Computed values

| Crystal | Space group | Case | Method | Remark | Formation energy with Fermi level in mid gap [eV] |
|---|---|---|---|---|---|
| Zn₂Si₂AsP₃ | C2, #5 | V_Si defect, in the growth regime where the defect forms most readily | r2SCAN with HSE06 band edges | further charges may be stable | 2.41 |
| Ag₂MgSnS₄ | I4̄, #82 | Li_Mg defect, in the growth regime where the defect forms most readily | r2SCAN with HSE06 band edges | - | 0.24 |
| rhombohedral Al4C3 | R-3m | C vacancy, site 6c at 0 0 0.22, in the growth that favours it most | r2SCAN with HSE06 band edges | further charges may be stable | 1.65 |
| ordered In₀.₅Al₀.₅N | I4̄2d, #122 | Hᵢ defect, in the growth regime where the defect forms most readily | r2SCAN with HSE06 band edges | - | 0.76 |
| Se₂S | C2, #5 | P_S defect, in the growth regime where the defect forms most readily | r2SCAN+rVV10 with HSE06 band edges | - | 1.25 |
| Li2PdO2 | Immm | Zn on Li's site, in the growth that favours it most | r2SCAN with HSE06 band edges | further charges may be stable | 1.35 |
| anorthite (CAS2) | P1̄, #2 | B_Si defect, Wyckoff 2i, x = 0.4, y = 0.76, z = 0.45, growth conditions giving the defect its lowest formation energy | r2SCAN with HSE06 band edges | further charges may be stable | 0.94 |
| Li₂SrGeS₄ | I4̄2m, #121 | Ge_Li defect, in the growth regime where the defect forms most readily | r2SCAN with HSE06 band edges | further charges may be stable | 0.89 |
| Ba₂AsSe₃Br | Pnma, #62 | Ge_As defect, in the growth regime where the defect forms most readily | r2SCAN+rVV10 with HSE06 band edges | - | 0.72 |
| Al₆Ge₅ | R3̄c, #167 | V_Ge defect, site 18e, (x, y, z) = (0.35, 0, 0.25), μ limit with the lowest defect E_form | r2SCAN with HSE06 band edges | - | 2.06 |
| ScInTe3 | Cmc21 | interstitial In, in the growth that favours it most | r2SCAN+rVV10 with HSE06 band edges | further charges may be stable | 1.33 |
| Cu2Al2Te3Se | C2, No. 5 | Er replacing Cu, growth conditions giving the lowest defect formation energy | r2SCAN+rVV10 with HSE06 band edges | further charges may be stable | 3.72 |
| Ag₂InGaO₄ | P3̄m1, #164 | Ag_In defect, equilibrated with the crystal's decomposition phases | r2SCAN with HSE06 band edges | - | 1.05 |
| YAlTeO6 | P-31c | Al vacancy, in the growth that favours it most | r2SCAN with HSE06 band edges | - | 4.22 |
| ordered WSe₀.₅S₁.₅ | Pm, #6 | Seᵢ defect, in the growth regime where the defect forms most readily | r2SCAN+rVV10 with HSE06 band edges | further charges may be stable | 3.50 |
| AgCuZnSnSe4 | I-4 | Li on Zn's site, in the growth that favours it most | r2SCAN+rVV10 with HSE06 band edges | - | 0.31 |